[PET-MAD-S 1.6 (machine-learned potential)] wurtz-stannite copper zinc silicon sulfide: volume of the unit cell (Z = 2) = 287.1 Å³
[r2SCAN+rVV10] tetragonal Sn2ZnCdSb4 in P-42c, #112: volume of the unit cell = 523.0 Å³, number of formula units Z = 2, volume per atom = 32.69 Å³
[r2SCAN+D3(BJ)] PtSbSe in Pmn21: volume of the unit cell = 133.6 Å³, number of atoms in the cell = 6
[r2SCAN] B1 yttrium monosulfide: volume of the unit cell = 168.7 Å³, number of atoms in the cell = 8, volume per atom = 21.09 Å³
[PBE] Li8Al3Si5 in P-43m: volume of the unit cell (Z = 1) = 242.2 Å³
[PET-OMat-S (machine-learned potential)] tetragonal Ga2Sc3N5 in I4/mmm, #139: volume of the unit cell = 219.6 Å³, number of formula units Z = 2
[TM] cubic Ir7Ru in Fm-3m, #225: volume of the unit cell = 448.0 Å³, number of atoms in the cell = 32, volume per atom = 14.00 Å³
[HSEsol] cubic Y3ZnN in Pm-3m, #221: volume of the unit cell (5 atoms) = 105.9 Å³